formula & space group & theory & result \\
\hline
BeCd₃S₂Te₂ & No. 6 & MACE-MPA-0 (machine-learned potential) & unit cell volume (Z = 1) 221.4 Å³ \\
Ce₂SrBaO₆ & No. 11 & r2SCAN meta-GGA & unit cell volume 331.6 Å³; number of formula units Z 2 \\
NbFeB & P-62m & r2SCAN meta-GGA & unit cell volume 100.1 Å³; number of formula units Z 3 \\
AlIn₄N₃Sb₂ & No. 8 & DFT (PBEsol) & unit cell volume 414.4 Å³; number of formula units Z 2; volume per atom 20.72 Å³ \\